Simulation summary

| Compound | Symmetry | Case | Functional | Result |
|---|---|---|---|---|
| CsNaCoI₄ | #82 | - | r2SCAN+rVV10 | max. atomic moment 2.47 μB; saturation magnetization 0.12 T; energy by which FM order is favored over the best competing order 1 meV per magnetic atom |
| KCu₇Se₈ | #119 | - | r2SCAN | calculated E_gap 0.00 eV |
| MoCu₂Al | #216 | - | WC | average volume per atom 13.3 Å^3/atom |
| K₂VF₇ | #67 | - | the Bethe-Salpeter equation (on r2SCAN's bands) | BSE binding energy of the lowest singlet exciton 3.605 eV; E(first non-dark singlet) − E(S1) 1648 meV; singlet–triplet energy gap ΔEST 60.9 meV |
| La₇Ni₃ | #186 | - | r2SCAN | net magnetic moment μ 0.00 μB per atom |
| ThNi2Si2 | I4/mmm | - | r2SCAN | lowest zone-center optical phonon frequency (negative if imaginary) 106.2 1/cm |
| BaMg2P2 | P-3m1 | - | PBE+D3(BJ) | average volume per atom 24.4 Å^3/atom |
| Lu2Sc2Ni2C5 | Pmm2 | - | r2SCAN | bulk modulus 157 GPa |
| Cd₄Hg₂S₃Se₃ | #156 | - | HSE06 | calculated lowest direct bandgap 0.828 eV |
| antifluorite dicalcium germanide | - | - | HSE06@PBE | calculated E_gap 1.08 eV |
| KH₂I₂ | #115 | start: HSE06 | GW (G0W0@HSE06) | calculated E_gap 2.96 eV |
| La₂ZnNiO₅ | #46 | - | r2SCAN+U | max. atomic moment 1.62 μB; saturation magnetization 0.00 T; energy by which FM order is favored over the best competing order -7 meV per magnetic atom |